Calculated properties

formula, theory, remark, result
monoclinic CuAl(10-1)/tetragonal TiSb2(112) stack, r2SCAN+rVV10, -, work of separation 1.66 J m-2; smallest cross-interface atomic separation 2.54 angstrom; work function of CuAl minus that of TiSb2 -0.03 eV
tetragonal BaSe3(100)/orthorhombic Sr2SnS4(100) stack, r2SCAN+rVV10, -, work of separation 0.52 J m-2; smallest cross-interface atomic separation 3.00 angstrom; interface dipole potential step ΔV 1.07 eV
Fm-3m ZrO2(110) on P42/mnm GeO2(110), r2SCAN+rVV10, -, work of separation 1.44 J m-2; smallest cross-interface atomic separation 1.75 angstrom; interface dipole potential step ΔV -2.14 eV
tetragonal W5Si3(110)/trigonal ZrSe2(0001) stack, r2SCAN+rVV10, this method failed a lab check: work of separation, work of separation 1.04 J m-2